Computed values

crystal  space group  theory  result
Co2FeIr  P4/mmm  r²SCAN  field gradient Vzz (Fe) 2.17 ×10²¹ V/m²; field gradient's asymmetry (Fe) 0.00; field gradient Vzz (Co) 2.95 ×10²¹ V/m²; field gradient's asymmetry (Co) 0.65; quadrupole coupling size (Co) 29.9 MHz; highest NQR line (Co) 6.13 MHz
I10PtY6  P-1  r2SCAN+rVV10  elastic constant (C44) 13.4 GPa; elastic constant (C55) 13.4 GPa; elastic constant (C66) 13.8 GPa; elastic constant (C14) 0.3 GPa; elastic constant (C15) -0.1 GPa; elastic constant (C16) -0.7 GPa